{"formula": "O substituting for P at the TiN(001)/InP(001) interface", "case": "1.43×10¹⁴ cm⁻²", "xc": "hybrid DFT (HSE06)", "remark": "a nearly equal site gives another shift; the reference site may not be converged; this method puts another site lower; a lone dopant may differ; an idealized interface; the same calculation in r2SCAN failed its lab check on Si and Ge", "E_seg (relative to bulk InP) [eV]": -1.60}
{"formula": "substitutional Te on Ge or Si sites at the Si₀.₅Ge₀.₅/Ge(001) interface", "case": "1.55×10¹⁴ cm⁻²", "xc": "DFT (r2SCAN)", "remark": "the alloy is an ordered stand-in", "interface segregation energy E_seg with respect to bulk Ge [eV]": -0.19, "E_seg (relative to bulk Si₀.₅Ge₀.₅) [eV]": 0.07, "partitioning energy (bulk Si₀.₅Ge₀.₅ minus bulk Ge) [eV]": -0.26}
{"formula": "interstitially incorporated Cl at the SiO₂/Si(110) boundary, graded interface structure", "case": "1.59×10¹⁴ cm⁻²", "xc": "hybrid DFT (HSE06)", "remark": "a lone dopant may differ; an idealized interface; this method failed its lab check", "interface segregation energy E_seg with respect to bulk Si [eV]": -2.73, "electron potential energy step due to the dopant, SiO₂ side minus Si side [eV]": 0.25}
{"formula": "In₀.₂₅Ga₀.₇₅As/GaAs(001) heterojunction with an interfacial Sb_As defect", "case": "1.56×10¹⁴ cm⁻²", "xc": "hybrid DFT (HSE06)", "E_seg (relative to bulk GaAs) [eV]": 0.00, "E_seg (relative to bulk In₀.₂₅Ga₀.₇₅As) [eV]": -0.03, "partition energy in In₀.₂₅Ga₀.₇₅As relative to GaAs [eV]": 0.03, "change in the band offsets of In₀.₂₅Ga₀.₇₅As relative to GaAs [eV]": 0.00}